Simulation summary

DFT (LDA) gives Ir$_3$RhP$_4$S$_4$ [R3] (remark: doubtful: it includes the strain energy of another functional's geometry) an E$_{mix}$ (ref. IrPS and RhPS, both P213) of -0.125 meV atom⁻¹.